Computed values

C₁₁H₁₂Cl₂ [P-1] by r2SCAN+rVV10 => electron effective mass 5.30 mₑ
PdGeS₄ [P2/m] by r2SCAN+rVV10 => electron effective mass 0.36 mₑ